Computed values

MgCd2STe2 in No. 119 / PET-OMAD-S+D3(BJ) (machine-learned potential) / volume 29.4 Å³ per atom
Al11Ti5 in No. 99, +2.4% uniaxial strain along [110] / DFT-r2SCAN / volume 15.9 Å³ per atom
AuCu2Pd6 in No. 69 / DFT-r2SCAN / volume 14.5 Å³ per atom
Ga4AsPSb2 in No. 82 / SCAN+rVV10 / volume 24.6 Å³ per atom
RhRuTiSc in No. 216 / DFT-r2SCAN / volume 15.4 Å³ per atom
ZnCaOS in No. 62 / DFT-r2SCAN / volume 17.6 Å³ per atom
ZnCd4S5 in No. 119, -2.4% biaxial strain in the (001) plane / WC / volume 23.4 Å³ per atom
EuCa2SbO6 in No. 7 / DFT-r2SCAN / volume 13.3 Å³ per atom